DFT results

Compound & System & Functional & Zero-phonon transition energy for hole capture by the q = 0 defect [eV] & Lattice relaxation energy for hole capture by the 0 charge state [eV] & Average vibrational quantum for hole capture by a center of charge 0 [meV] & Lower limit on the Huang–Rhys factor for hole capture by a center of charge 0 & Classical NMP hole-capture barrier (initial charge state 0) [eV] & Emission maximum assuming radiative hole capture by a center of charge 0 [eV] \\
\hline
bixbyite Sc$_{2}$O$_{3}$ & H-for-O substitution & HSE06 & 5.11 & 0.94 & 70 & 13.4 & 4.61 & 4.17 \\